First-principles data

[PBEsol] SrIn2 in I41/amd: density of states N(E) averaged over approximately EF ± 0.2 eV = 0.572 states/eV per atom, direction-averaged Drude plasma frequency = 4.065 eV, basal-plane Drude plasma energy ħω_p = 4.292 eV, intraband plasma energy for polarisation parallel to the c axis = 3.568 eV, bulk resistivity × MFP, directional mean = 17.55 10⁻¹⁶ Ω m², in-plane ρλ product = 15.12 10⁻¹⁶ Ω m²
[PBEsol] Sc2O in P63mc: density of states N(E) averaged over approximately EF ± 0.2 eV = 0.861 states/eV per atom
[HSE06] NiPdGe2 in P21/m: density of states N(E) averaged over approximately EF ± 0.2 eV = 0.238 states/eV per atom
[vdW-DF-cx] GaBSb2 in Aem2: density of states N(E) averaged over approximately EF ± 0.2 eV = 0.312 states/eV per atom
[LDA] HfZrV2S8 in C2/m, sheet, 2 layers: density of states N(E) averaged over approximately EF ± 0.2 eV = 0.381 states/eV per atom, spin polarisation of the electronic states near the Fermi level = 87.29 %, maximum atom-resolved spin moment = 0.946 μ_B
[HSE06] LaSi in Pnma, on the lattice of ZrSi: density of states N(E) averaged over approximately EF ± 0.2 eV = 0.545 states/eV per atom
[LDA] YZr2Rh in P4mm: density of states N(E) averaged over approximately EF ± 0.2 eV = 1.251 states/eV per atom, average electron speed at the Fermi level = 2.615 10⁵ m/s
[r²SCAN+rVV10] Ba2CoGa in R3m, using the Ba2PtGa cell parameters: density of states N(E) averaged over approximately EF ± 0.2 eV = 1.148 states/eV per atom
[r²SCAN+SOC] Ge3Te4 in C2/m, (110) surface, 11.4-Å-thick slab: density of states N(E) averaged over approximately EF ± 0.2 eV = 0.350 states/eV per atom
[HISS] LiVPd2 in P4/mmm: density of states N(E) averaged over approximately EF ± 0.2 eV = 0.608 states/eV per atom, average electron speed at the Fermi level = 5.143 10⁵ m/s
[PBEsol] SrIn4 in I4/mmm: density of states N(E) averaged over approximately EF ± 0.2 eV = 0.243 states/eV per atom
[rMGGAC] BaAg2Ga3 in P6/mmm: density of states N(E) averaged over approximately EF ± 0.2 eV = 0.321 states/eV per atom